According to HSE12s, InAlB8P6Sb4 (No. 6) has an onset of the high-absorption region (α ≥ 10/μm) of 3.023 eV, an optical reflectance for 589 nm light of 30.23 %, a real refractive index (589 nm) of 3.441, an extinction coefficient at 589 nm of 0.057, a real refractive index (193 nm) of 1.996 and an extinction coefficient at 193 nm of 3.327.
At the DFT-PBEsol level, α-Cu2BaSe2 (-1.5% biaxial strain in the (001) plane) shows an onset of the high-absorption region (α ≥ 10/μm) of 1.718 eV, an optical reflectance for 589 nm light of 36.14 %, a real refractive index (589 nm) of 3.800, an extinction coefficient at 589 nm of 0.871, a real refractive index (193 nm) of 2.233 and an extinction coefficient at 193 nm of 2.107.